Computed values

wurtzite-stannite Cu2MnGeS4 / r2SCAN+rVV10 / unit cell volume: 300.5 Å³ / number of formula units Z: 2
Ba2Pd2Pb in Immm / r²SCAN / unit cell volume: 288.2 Å³ / number of formula units Z: 2